elpasolite Rb2NaYF6 | HSE | clamped-ion dielectric permittivity ε(∞) 2.01 | optical refractive index 1.42 | birefringence Δn 0.000 | sub-bandgap reflectance 0.030 | electronic polarizability 10.3 Å³ per formula unit
Sc3Rh3Ge2Si in P-62m | r²SCAN | 3d-projected local density of states at the Fermi level per eV per scandium atom 0.33 | 4d-projected local density of states at the Fermi level per eV per rhodium atom 0.40 | 4s-projected local density of states at the Fermi level per eV per germanium atom 0.022 | 4p-projected local density of states at the Fermi level per eV per germanium atom 0.14 | 3p-projected local density of states at the Fermi level per eV per silicon atom 0.25
CaLaGa3S7 in P21, Y on the Ca site (Y_Ca), in the growth that favours it most | r2SCAN with HSE06 band edges | formation energy (charge +1, Fermi level at VBM) -1.59 eV | formation energy (charge 0, Fermi level at VBM) 1.46 eV | formation energy (charge -1, Fermi level at VBM) 3.85 eV
LiNb3O8 in C2/c | GGA-PBEsol | polycrystalline transverse sound velocity 3.349 km/s | elastic-constant Debye temperature TD 492.8 K
NbMoS4 in R3m, +1.5% shear strain between [11-20] and [1-100] | r2SCAN+D3(BJ) | mean nearest-neighbour (NN) spacing 2.430 angstrom | minimum first-shell distance around Mo 2.411 angstrom | maximum first-shell bond length around molybdenum 2.426 angstrom
C16H30NiO6 in P-1 | r2SCAN+rVV10 shifted to the HSE06 gap | refractive index n (λ → ∞) 1.64 | clamped-ion dielectric permittivity ε(∞) 2.70 | index of refraction n for 589 nm light 1.67 | long-wavelength refractive-index anisotropy 0.195 | optical birefringence at 589 nm 0.229 | Abbe no. 30
α-GaN, P–Ga defect pair (P_N–Ga_i) | r²SCAN | metastable (2+/3+) level relative to the valence band maximum 1.45 eV | metastable (+/2+) level relative to the valence band maximum 1.33 eV
HgGa4As4Se in R3m | r²SCAN | lowest zone-centre optic mode frequency (negative when imaginary) 23.07 cm^-1 | lattice contribution to the thermal conductivity normal to the c axis at 300 K 6.014 W m⁻¹ K⁻¹
SrCuAs in P63/mmc | GGA-PBEsol | lowest zone-centre optic mode frequency (negative when imaginary) 79.89 cm^-1
o'-P2O5 in Pnma, interstitial O (O_i), in the growth that favours it most | r2SCAN+rVV10 with HSE06 band edges | formation energy (charge +1, Fermi level at VBM) 1.85 eV | formation energy (charge 0, Fermi level at VBM) 3.35 eV | formation energy (charge -1, Fermi level at VBM) 6.50 eV | formation energy (charge -2, Fermi level at VBM) 9.93 eV
PbY2O4 in Fd-3m | r2SCAN shifted to the HSE06 gap + spin-orbit coupling | threshold energy for direct absorption of 10 per micrometer 3.71 eV | direct absorption coefficient at 589 nm 0.00 per μm | theoretical maximum power conversion efficiency of a 0.5 μm thick solar cell from direct absorption 0.5 %
TiPd5Ge in P4/mmm | r²SCAN | colour parameter L* 84 | colour parameter a* -3 | CIELAB b* (+ yellow, − blue) 2 | chroma C* 4
SnFe3Ge2 in P6/mmm, -1% uniaxial strain along [11-20] | BEEF-vdW | average volume per atom 15.6 A^3/atom
CaGaIrO6 in P-31c | r²SCAN | free-carrier plasma frequency 0.93 eV | √⟨v_F²⟩ 1.09 ×10⁵ m/s | interconnect figure of merit ρλ 70.3 ×10⁻¹⁶ Ω m² | ωp,min 0.47 eV | highest plasma frequency ωp in any direction 1.08 eV | ρλ along the most favorable axis 54.3 ×10⁻¹⁶ Ω m²
ordered Sc2Se2.5S0.5 in C2/m | HSE | calculated direct gap Eg^dir 0.59 eV | calculated Eg (with SOC) 0.40 eV | calculated lowest direct energy gap with spin–orbit effects 0.45 eV
As2SSe2 in R-3m, +1.5% biaxial strain in the (0001) plane | r2SCAN+D3(BJ) | strain perpendicular to the (0001) plane -1.331 %
ZrCoIr2 in P4/mmm | r²SCAN | shear modulus G 99.1 GPa | Young's modulus 259 GPa | Poisson's ratio ν 0.31 | D_calc 14.9 g/cc | bulk modulus of elasticity 223 GPa | universal anisotropic index 1.3
Ba2NdAlO5 in P21 | r²SCAN | bulk modulus of elasticity 65.5 GPa
Li2SiF6 in P321 | r²SCAN | mean force-constant self-term for Li 51 N/m | mean force-constant self-term for Si 650 N/m | mean force-constant self-term for F 190 N/m
Sc4NiAl12 in Im-3m | r²SCAN | per-atom electron population of the occupied Sc(3d) states 2.1 | normalized first moment of the occupied Sc 3d projected density of states about EF -2.16 eV | per-atom electron population of the occupied Ni(3d) states 9.0 | normalized first moment of the occupied Ni 3d projected density of states about EF -3.00 eV | per-atom electron population of the occupied Al(3p) states 2.2 | normalized first moment of the occupied Al 3p projected density of states about EF -3.73 eV
CaAl2(NH2)8 in Pc | r2SCAN+rVV10 | effective mass of electrons 0.49 mₑ
La2Si2O7(001) (P21/c) grown on CaCN2(01-12) (R-3m) | r2SCAN+rVV10 with HSE06 band edges | valence band offset ΔEv (positive if lower in CaCN2) -1.78 eV | conduction band offset ΔEc (positive if lower in CaCN2) 0.319 eV
Hf2TaS5Te in P3m1, +1.6% biaxial strain in the (0001) plane, other dimensions held | HSE06+D3(BJ) | calculated electronic band gap 0.00 eV
Ti3PtN(11-23) surface in R-3c | r²SCAN | E_vac − EF 4.19 eV
MgZr4Ru5 in P4/mmm | r²SCAN | Vzz(Mg) -0.15 ×10²¹ V/m² | (Vxx − Vyy)/Vzz at the Mg site 0.00 | Mg quadrupolar coupling magnitude 0.726 MHz | highest-frequency Mg NQR line 0.218 MHz
baghdadite (Ca3ZrSi2O9), F on the O site (F_O), site 4e at 0.34 0.61 0.02 | r2SCAN with HSE06 band edges | zero-phonon line for hole capture in charge state 0 5.31 eV | dFC (hole capture, initial charge state 0) 1.22 eV | mean energy of the phonons coupled to hole capture by a centre of charge 0 71 meV | Huang–Rhys factor S (lower bound, hole capture, q = 0) 17.2 | classical hole capture barrier from the configuration coordinate diagram (initial charge 0) 3.43 eV | free-to-bound emission peak (radiative hole capture, initial q = 0) 4.09 eV
Mn3Si in Fm-3m, Pd substituting for Si, 1 in 8 | PBEsol+DMFT | max. long-lived d moment (PM state) 3.229 μ_B | highest instantaneous on-site magnetic moment of the d electrons 3.465 μ_B
KBeCrTe3 in Cmcm | r2SCAN+rVV10 | current spin polarization 86 %
Ca2PtSnO6 in P21/c | r²SCAN | VB1–VB2 splitting 0.00 eV
NiRh3Pt4 in I4/mmm | r2SCAN + spin-orbit coupling | MAE per unit volume 2.52 MJ/m³ | magnetocrystalline anisotropy (MCA) 0.60 meV per magnetic atom | μ₀H_K 13 T | magnetic hardness parameter 3.54 | theoretical maximum energy product 50 kJ/m³ | spin magnetisation 0.50 T
KCl3 in P-1, S on the Cl site (S_Cl) (4-fold site), 1 in 24 | HSE | calculated largest gap near EF 2.078 eV | calculated HOMO-LUMO gap 2.078 eV | total magnetic moment per cell 1 μ_B | largest atomic spin magnetic moment 0.467 μ_B
CaAu6Zn4 in P-6m2 | r²SCAN | Vzz(Ca) -1.80 ×10²¹ V/m² | (Vxx − Vyy)/Vzz at the Ca site 0.00 | Ca quadrupolar coupling magnitude 1.78 MHz | highest-frequency Ca NQR line 0.382 MHz